crystal & symmetry & method & result \\
\hline
V$_{4}$CN$_{3}$ & P2/m, No. 10 & GGA-PBEsol & resistivity at 300 K 26.7 μΩ cm \\
Fe8Co2Ge & C2/m & r²SCAN & calculated band gap 0.00 eV \\